Calculated properties

r2SCAN gives neutral V_C (site 1 of 2) in HfTa5C6 (hafnium tantalum carbide) in C2/m, #12 (36-atom cell, from the pure elements) (remark: doubtful) a formation energy of 0.9 eV. r2SCAN predicts that LaNOSr in R3m, #160 has a mean electron effective mass of 0.62 m_e. HSE06 gives a disordered solid solution of Sc0.625Y0.375VO4 in I41/amd, #141 a computed band gap of 4.3 eV. mBEEF predicts that the Cd-Zr-Cu compound CdZrCu4 in F-43m, #216 has a formation energy of -0.2 eV/atom. r2SCAN+rVV10 gives AgCl4CsH2 in I222, #23 a distance to the next valence band of 0.49 eV. HSE06 gives Hg2GaCl (mercury gallium chloride) in P21/m, #11 a computed band gap with spin-orbit coupling of 0.00 eV. PET-OMat-S (machine-learned potential) predicts that the Ag-Co compound AgCo4 in I4/m, #87 has a volume of 12 Å³/atom. r2SCAN with HSE06 band edges gives Zn_i in ordered Cd0.2Zn0.8S in P3m1, #156 (in the growth that favours it most) (remark: further charges may be stable) a formation energy with Fermi level in mid gap of 2.22 eV.